Simulation summary

[DFT-r2SCAN] NaTi5Se8 (C2/m): mean Bader charge (Na) = 0.90 e, mean Bader charge (Ti) = 1.58 e, mean Bader charge (Se) = -1.10 e